FeS (P4/nmm, #129) by LDA -> volume of the conventional unit cell 60.65 Å³, number of formula units Z 2
SnGeSeTe (Pm, #6) by r²SCAN+rVV10 -> unit-cell volume 222.9 Å³, number of formula units Z 2, volume per atom 27.86 Å³
YCuTe2O8 (P-1) by r2SCAN -> unit cell volume (12 atoms) 154.3 Å³
Zn₃Co₂Y₄ (P2/m, #10) by r2SCAN -> unit cell volume (9 atoms) 185.8 Å³
Al₂NiRu (P4/mmm, #123) by PBEsol -> unit-cell volume (Z = 1) 50.11 Å³
La₂GeS₅ (Pbam, #55) by PBEsol -> cell volume V (Z = 2) 333.8 Å³
CuRbF₄ (Cmcm, #63) by r2SCAN -> unit-cell volume (Z = 4) 347.5 Å³
GeSiO4 (C2221) by r2SCAN -> volume of the conventional unit cell 735.3 Å³, number of formula units Z 8
Ti4AuInC2 (P-6m2) by PBEsol -> volume of the conventional unit cell 112.6 Å³, number of formula units Z 1
Tl₂Na₂SiSe₄ (C2/c, #15) by r²SCAN+rVV10 -> cell volume (Z = 4) 983.2 Å³
NiLu (Pnma, #62) by rev-vdW-DF2 -> unit cell volume (8 atoms) 146.6 Å³, volume per atom 18.33 Å³
K₂Ba₇O₁₆ (P1̄, #2) by HSE06 -> cell volume V 454.8 Å³, number of formula units Z 1